First-principles data

Be2Br4S3Se3Sn3 [P2/m, No. 10], Br vacancy defect
functional: a hydrogen-like model (on r2SCAN+rVV10's band mass)
remark: a hydrogen-like estimate
defect's donor level by DD-RSH-CAM, below the conduction-band bottom: 0.13 eV
distance of the anion vacancy's deepest level from a band edge, by DD-RSH-CAM: 0.13 eV